Calculated properties

| Formula | Space group | Case | Method | 3D migration energy Em restricted to the mobile ion's regular lattice sites [eV] |
|---|---|---|---|---|
| CdZnTe2 | P-4m2 | Zn vacancy diffusion, ion charge: 2, path: the easiest that leads in all three directions | r2SCAN+rVV10 on a learned potential's paths | 1.64 |